Calculated properties

At the PET-MAD-S 1.6 (machine-learned potential) level, BaRa2Al3Si3H3 (R3) shows an elastic constant C44 of 30.22 GPa, a Hill-averaged Poisson ratio of 0.234, a polycrystalline longitudinal sound velocity of 4.295 km/s, a transverse acoustic velocity vT in polycrystalline form of 2.530 km/s and a Debye temperature (elastic) of 295.4 K.
According to r2SCAN meta-GGA, Ti₄CSe₅ (C2/m, #12) has a σ_abs/V for a small spherical nanoparticle in water at λ = 400–700 nm of 15 μm²/μm³ and a σ_abs/V for a small spherical nanoparticle in water at λ = 700–1350 nm of 5.2 μm²/μm³.
According to HSE06 hybrid DFT, GdBrF₂ (R-3m, #166) has a calculated Eg of 6.09 eV.
At the r²SCAN+SOC level, a Bi_Sr⁰ center in Sr₂Bi₂O₂Te₃ (C2/m, #12) (27-atom simulation cell) shows a calculated largest spacing between adjacent energy levels near the Fermi level of 0.547 eV and a calculated occupied-unoccupied gap of 0.000 eV.
At the SevenNet-0 (machine-learned potential) level, SrCaAu₂Ga₂ (P-3m1, #164) (+1.5% uniaxial deformation along [1-100]) shows a softest optical mode frequency at q = 0 (negative if unstable) of 42.80 cm⁻¹.
According to r²SCAN+rVV10, Ba2Cd (I4/mmm) has a Ba-site Vzz of 0.59 ×10²¹ V/m², an asymmetry parameter η of the Ba EFG tensor of 0.00, a Ba NQCC (absolute value) of 3.37 MHz, a highest nuclear quadrupole resonance frequency of barium of 1.69 MHz, a Cd-site Vzz of 1.27 ×10²¹ V/m² and an asymmetry parameter η of the Cd EFG tensor of 0.00.
According to r²SCAN+rVV10, CsAg₂AuBr₈ (P-1, #2) has a ⟨q_Bader⟩(Cs) of 0.88 e, a ⟨q_Bader⟩(Ag) of 0.50 e, a ⟨q_Bader⟩(Au) of 0.50 e and a ⟨q_Bader⟩(Br) of -0.30 e.
According to GW (G₀W₀@r²SCAN), BeSi₄O₉ (Ccc2, #37) (start: r²SCAN) has a calculated Eg of 9.46 eV.